Crystal & Symmetry & Theory & Valence-band spin splitting Δ_v [meV] & Spin-splitting energy ΔE (CB) [meV] \\
\hline
NaLi2IrCl6 & R3 & r²SCAN+SOC & 22 & 10 \\